[r2SCAN+U] triclinic Na4Co3Ti2O10 [P-1]: unit cell volume (19 atoms) = 199.3 Å³